{"compound": "Ni-Co-Ag compound Ni5Co2Ag4", "space_group": "Cm", "method": "MACE-MPA-0 (machine-learned potential)", "unit cell volume [Å³]": 298.4, "number of atoms in the cell": 22, "volume per atom [Å³]": 13.56}
{"compound": "HoY2Mn8Ge6 (holmium yttrium manganese germanide)", "space_group": "Fmmm", "method": "DFT-PBE", "unit cell volume (68 atoms) [Å³]": 1125}
{"compound": "Li2GaF5", "space_group": "P4/mmm", "method": "hybrid DFT (HSE06)", "cell volume (8 atoms) [Å³]": 110.2, "volume per atom [Å³]": 13.77}
{"compound": "SnMoS2Se2", "space_group": "Pm", "method": "BEEF-vdW", "unit cell volume (6 atoms) [Å³]": 151.8}